| formula | symmetry | system | method | empty surface states below conduction bottom [eV] | tensile surface stress averaged over directions [N/m] |
|---|---|---|---|---|---|
| monoclinic silica (001) | P2$_{1}$/c, no. 14 | O-terminated, with SiO beneath | r2SCAN meta-GGA | 1.32 | -0.2 |
| Ca2SbF | Cmce | (110) surface, ending in F over Ca | r²SCAN+rVV10 | 0.44 | 0.1 |